| Formula | Symmetry | Theory | Result |
|---|---|---|---|
| cubic Gd2AgHg intermetallic | Fm-3m | DFT (r2SCAN) | free-carrier plasma frequency 3.09 eV; √⟨v_F²⟩ 3.54 ×10⁵ m/s; bulk resistivity × electron mean free path 20.0 ×10⁻¹⁶ Ω m² |
| BaMg6Ga4 | P-6m2 | DFT (r2SCAN) | free-carrier plasma frequency 3.62 eV; √⟨v_F²⟩ 6.50 ×10⁵ m/s; bulk resistivity × electron mean free path 25.2 ×10⁻¹⁶ Ω m²; lowest free-carrier plasma energy 3.35 eV; max. plasma freq. 4.10 eV; electrical resistivity times electron mean free path (ρ·λ) for transport along the best axis 19.9 ×10⁻¹⁶ Ω m² |
| orthorhombic Au3Al intermetallic | Pmmn | DFT (r2SCAN) | free-carrier plasma frequency 7.53 eV; √⟨v_F²⟩ 11.8 ×10⁵ m/s; bulk resistivity × electron mean free path 10.7 ×10⁻¹⁶ Ω m²; lowest free-carrier plasma energy 6.54 eV; max. plasma freq. 8.55 eV; electrical resistivity times electron mean free path (ρ·λ) for transport along the best axis 8.71 ×10⁻¹⁶ Ω m² |
| La2IrCu3 | Fmmm | DFT (r2SCAN) | free-carrier plasma frequency 3.50 eV; √⟨v_F²⟩ 4.14 ×10⁵ m/s; bulk resistivity × electron mean free path 18.0 ×10⁻¹⁶ Ω m²; lowest free-carrier plasma energy 2.91 eV; max. plasma freq. 3.97 eV; electrical resistivity times electron mean free path (ρ·λ) for transport along the best axis 13.6 ×10⁻¹⁶ Ω m² |
| monoclinic Ba2CaF8 (barium calcium fluoride) | C2/m | DFT (r2SCAN) | free-carrier plasma frequency 2.28 eV; √⟨v_F²⟩ 5.29 ×10⁵ m/s; bulk resistivity × electron mean free path 49.8 ×10⁻¹⁶ Ω m²; lowest free-carrier plasma energy 0.06 eV; max. plasma freq. 3.95 eV; electrical resistivity times electron mean free path (ρ·λ) for transport along the best axis 16.6 ×10⁻¹⁶ Ω m² |
| orthorhombic BaSrGaGe (barium strontium gallium germanide) | Amm2 | DFT (r2SCAN) | free-carrier plasma frequency 1.99 eV; √⟨v_F²⟩ 3.44 ×10⁵ m/s; bulk resistivity × electron mean free path 43.5 ×10⁻¹⁶ Ω m²; lowest free-carrier plasma energy 0.73 eV; max. plasma freq. 2.88 eV; electrical resistivity times electron mean free path (ρ·λ) for transport along the best axis 21.2 ×10⁻¹⁶ Ω m² |
| NiCuAu6 | I4/mmm | DFT (r2SCAN) | free-carrier plasma frequency 6.52 eV; √⟨v_F²⟩ 7.97 ×10⁵ m/s; bulk resistivity × electron mean free path 9.61 ×10⁻¹⁶ Ω m²; lowest free-carrier plasma energy 6.15 eV; max. plasma freq. 6.70 eV; electrical resistivity times electron mean free path (ρ·λ) for transport along the best axis 9.40 ×10⁻¹⁶ Ω m² |
| trigonal Li5Zn2Al2 intermetallic | P-3m1 | DFT (r2SCAN) | free-carrier plasma frequency 5.99 eV; √⟨v_F²⟩ 8.82 ×10⁵ m/s; bulk resistivity × electron mean free path 12.8 ×10⁻¹⁶ Ω m²; lowest free-carrier plasma energy 5.22 eV; max. plasma freq. 6.34 eV; electrical resistivity times electron mean free path (ρ·λ) for transport along the best axis 11.4 ×10⁻¹⁶ Ω m² |
| cubic PdCuAu2 intermetallic | Fm-3m | DFT (r2SCAN) | free-carrier plasma frequency 7.08 eV; √⟨v_F²⟩ 10.2 ×10⁵ m/s; bulk resistivity × electron mean free path 10.1 ×10⁻¹⁶ Ω m² |
| BiSn3Te4 | R-3m | r²SCAN+rVV10 | free-carrier plasma frequency 4.56 eV; √⟨v_F²⟩ 7.06 ×10⁵ m/s; bulk resistivity × electron mean free path 18.2 ×10⁻¹⁶ Ω m²; lowest free-carrier plasma energy 3.34 eV; max. plasma freq. 5.06 eV; electrical resistivity times electron mean free path (ρ·λ) for transport along the best axis 15.1 ×10⁻¹⁶ Ω m² |
| cubic Cu2IrGa intermetallic | F-43m | DFT (r2SCAN) | free-carrier plasma frequency 6.81 eV; √⟨v_F²⟩ 8.08 ×10⁵ m/s; bulk resistivity × electron mean free path 8.93 ×10⁻¹⁶ Ω m² |
| tetragonal SrFeCoSi2 (strontium iron cobalt silicide) | I-4m2 | DFT (r2SCAN) | free-carrier plasma frequency 2.88 eV; √⟨v_F²⟩ 3.67 ×10⁵ m/s; bulk resistivity × electron mean free path 24.1 ×10⁻¹⁶ Ω m²; lowest free-carrier plasma energy 2.79 eV; max. plasma freq. 3.07 eV; electrical resistivity times electron mean free path (ρ·λ) for transport along the best axis 23.4 ×10⁻¹⁶ Ω m² |
| hexagonal Ca2LaAg6 intermetallic | P6/mmm | DFT (r2SCAN) | free-carrier plasma frequency 4.09 eV; √⟨v_F²⟩ 5.37 ×10⁵ m/s; bulk resistivity × electron mean free path 17.2 ×10⁻¹⁶ Ω m²; lowest free-carrier plasma energy 3.91 eV; max. plasma freq. 4.18 eV; electrical resistivity times electron mean free path (ρ·λ) for transport along the best axis 16.5 ×10⁻¹⁶ Ω m² |
| orthorhombic MnPd4Ag intermetallic | Pmmm | DFT (r2SCAN) | free-carrier plasma frequency 4.46 eV; √⟨v_F²⟩ 5.64 ×10⁵ m/s; bulk resistivity × electron mean free path 15.5 ×10⁻¹⁶ Ω m²; lowest free-carrier plasma energy 3.78 eV; max. plasma freq. 5.13 eV; electrical resistivity times electron mean free path (ρ·λ) for transport along the best axis 13.2 ×10⁻¹⁶ Ω m² |
| rhombohedral ZrScPSe | R3m | DFT (r2SCAN) | free-carrier plasma frequency 2.16 eV; √⟨v_F²⟩ 3.67 ×10⁵ m/s; bulk resistivity × electron mean free path 43.1 ×10⁻¹⁶ Ω m²; lowest free-carrier plasma energy 1.43 eV; max. plasma freq. 2.45 eV; electrical resistivity times electron mean free path (ρ·λ) for transport along the best axis 34.5 ×10⁻¹⁶ Ω m² |
| tetragonal LaY2InN (lanthanum yttrium indium nitride) | P4/mmm | DFT (r2SCAN) | free-carrier plasma frequency 3.02 eV; √⟨v_F²⟩ 4.51 ×10⁵ m/s; bulk resistivity × electron mean free path 24.4 ×10⁻¹⁶ Ω m²; lowest free-carrier plasma energy 2.97 eV; max. plasma freq. 3.04 eV; electrical resistivity times electron mean free path (ρ·λ) for transport along the best axis 23.9 ×10⁻¹⁶ Ω m² |
| orthorhombic Sc3As (scandium arsenide) | Cmcm | DFT (r2SCAN) | free-carrier plasma frequency 1.77 eV; √⟨v_F²⟩ 1.87 ×10⁵ m/s; bulk resistivity × electron mean free path 32.8 ×10⁻¹⁶ Ω m²; lowest free-carrier plasma energy 0.89 eV; max. plasma freq. 2.57 eV; electrical resistivity times electron mean free path (ρ·λ) for transport along the best axis 16.8 ×10⁻¹⁶ Ω m² |
| Hf2RhIrGe2 | Pmc21 | DFT (r2SCAN) | free-carrier plasma frequency 2.89 eV; √⟨v_F²⟩ 2.92 ×10⁵ m/s; bulk resistivity × electron mean free path 17.9 ×10⁻¹⁶ Ω m²; lowest free-carrier plasma energy 2.61 eV; max. plasma freq. 3.27 eV; electrical resistivity times electron mean free path (ρ·λ) for transport along the best axis 14.9 ×10⁻¹⁶ Ω m² |
| TiCo4Ga5 | P4/mmm | DFT (r2SCAN) | free-carrier plasma frequency 3.02 eV; √⟨v_F²⟩ 3.10 ×10⁵ m/s; bulk resistivity × electron mean free path 18.6 ×10⁻¹⁶ Ω m²; lowest free-carrier plasma energy 2.99 eV; max. plasma freq. 3.04 eV; electrical resistivity times electron mean free path (ρ·λ) for transport along the best axis 18.1 ×10⁻¹⁶ Ω m² |
| ZrFe5Al7 | Imm2 | DFT (r2SCAN) | free-carrier plasma frequency 3.11 eV; √⟨v_F²⟩ 3.47 ×10⁵ m/s; bulk resistivity × electron mean free path 20.1 ×10⁻¹⁶ Ω m²; lowest free-carrier plasma energy 2.63 eV; max. plasma freq. 3.48 eV; electrical resistivity times electron mean free path (ρ·λ) for transport along the best axis 16.8 ×10⁻¹⁶ Ω m² |
| orthorhombic LaBi5 intermetallic | Cmmm | r²SCAN+rVV10 | free-carrier plasma frequency 5.27 eV; √⟨v_F²⟩ 8.11 ×10⁵ m/s; bulk resistivity × electron mean free path 15.5 ×10⁻¹⁶ Ω m²; lowest free-carrier plasma energy 4.74 eV; max. plasma freq. 5.68 eV; electrical resistivity times electron mean free path (ρ·λ) for transport along the best axis 14.0 ×10⁻¹⁶ Ω m² |
| Sc4RuTe | P21/m | DFT (r2SCAN) | free-carrier plasma frequency 1.63 eV; √⟨v_F²⟩ 1.74 ×10⁵ m/s; bulk resistivity × electron mean free path 34.8 ×10⁻¹⁶ Ω m²; lowest free-carrier plasma energy 1.38 eV; max. plasma freq. 1.87 eV; electrical resistivity times electron mean free path (ρ·λ) for transport along the best axis 27.6 ×10⁻¹⁶ Ω m² |
| FeRu4ZnGa2 | P4/mmm | DFT (r2SCAN) | free-carrier plasma frequency 4.13 eV; √⟨v_F²⟩ 3.16 ×10⁵ m/s; bulk resistivity × electron mean free path 10.3 ×10⁻¹⁶ Ω m²; lowest free-carrier plasma energy 3.76 eV; max. plasma freq. 4.31 eV; electrical resistivity times electron mean free path (ρ·λ) for transport along the best axis 9.82 ×10⁻¹⁶ Ω m² |
| monoclinic HfV2Se6 (hafnium vanadium selenide) | C2/m | r²SCAN+rVV10 | free-carrier plasma frequency 1.69 eV; √⟨v_F²⟩ 2.99 ×10⁵ m/s; bulk resistivity × electron mean free path 64.8 ×10⁻¹⁶ Ω m²; lowest free-carrier plasma energy 0.33 eV; max. plasma freq. 2.18 eV; electrical resistivity times electron mean free path (ρ·λ) for transport along the best axis 40.0 ×10⁻¹⁶ Ω m² |
| hexagonal InTi4C2Te | P-6m2 | DFT (r2SCAN) | free-carrier plasma frequency 2.92 eV; √⟨v_F²⟩ 4.22 ×10⁵ m/s; bulk resistivity × electron mean free path 24.9 ×10⁻¹⁶ Ω m²; lowest free-carrier plasma energy 1.70 eV; max. plasma freq. 3.37 eV; electrical resistivity times electron mean free path (ρ·λ) for transport along the best axis 18.5 ×10⁻¹⁶ Ω m² |
| Ir2CrAl | P4/mmm | DFT (r2SCAN) | free-carrier plasma frequency 4.29 eV; √⟨v_F²⟩ 5.56 ×10⁵ m/s; bulk resistivity × electron mean free path 16.3 ×10⁻¹⁶ Ω m²; lowest free-carrier plasma energy 3.64 eV; max. plasma freq. 4.58 eV; electrical resistivity times electron mean free path (ρ·λ) for transport along the best axis 15.4 ×10⁻¹⁶ Ω m² |
| monoclinic TaMn2Pd8 intermetallic | C2/m | DFT (r2SCAN) | free-carrier plasma frequency 2.19 eV; √⟨v_F²⟩ 2.31 ×10⁵ m/s; bulk resistivity × electron mean free path 27.5 ×10⁻¹⁶ Ω m²; lowest free-carrier plasma energy 1.96 eV; max. plasma freq. 2.46 eV; electrical resistivity times electron mean free path (ρ·λ) for transport along the best axis 23.0 ×10⁻¹⁶ Ω m² |
| monoclinic Ba6Ge2ON | P21/c | r²SCAN+rVV10 | free-carrier plasma frequency 1.90 eV; √⟨v_F²⟩ 2.37 ×10⁵ m/s; bulk resistivity × electron mean free path 34.9 ×10⁻¹⁶ Ω m²; lowest free-carrier plasma energy 1.80 eV; max. plasma freq. 2.02 eV; electrical resistivity times electron mean free path (ρ·λ) for transport along the best axis 31.2 ×10⁻¹⁶ Ω m² |
| monoclinic V9Cr3B8 (vanadium chromium boride) | P2/m | DFT (r2SCAN) | free-carrier plasma frequency 2.85 eV; √⟨v_F²⟩ 2.92 ×10⁵ m/s; bulk resistivity × electron mean free path 19.6 ×10⁻¹⁶ Ω m²; lowest free-carrier plasma energy 2.51 eV; max. plasma freq. 3.27 eV; electrical resistivity times electron mean free path (ρ·λ) for transport along the best axis 14.3 ×10⁻¹⁶ Ω m² |
| tetragonal MgIr4Ge6 (magnesium iridium germanide) | I-42m | DFT (r2SCAN) | free-carrier plasma frequency 3.13 eV; √⟨v_F²⟩ 7.26 ×10⁵ m/s; bulk resistivity × electron mean free path 37.2 ×10⁻¹⁶ Ω m²; lowest free-carrier plasma energy 1.62 eV; max. plasma freq. 3.66 eV; electrical resistivity times electron mean free path (ρ·λ) for transport along the best axis 27.1 ×10⁻¹⁶ Ω m² |
| RhPdZn2 | P4/mmm | DFT (r2SCAN) | free-carrier plasma frequency 5.64 eV; √⟨v_F²⟩ 8.60 ×10⁵ m/s; bulk resistivity × electron mean free path 14.7 ×10⁻¹⁶ Ω m²; lowest free-carrier plasma energy 5.36 eV; max. plasma freq. 5.78 eV; electrical resistivity times electron mean free path (ρ·λ) for transport along the best axis 13.9 ×10⁻¹⁶ Ω m² |
| monoclinic Ti8Mo2Mn intermetallic | C2/m | DFT (r2SCAN) | free-carrier plasma frequency 2.04 eV; √⟨v_F²⟩ 1.60 ×10⁵ m/s; bulk resistivity × electron mean free path 20.5 ×10⁻¹⁶ Ω m²; lowest free-carrier plasma energy 1.81 eV; max. plasma freq. 2.15 eV; electrical resistivity times electron mean free path (ρ·λ) for transport along the best axis 18.6 ×10⁻¹⁶ Ω m² |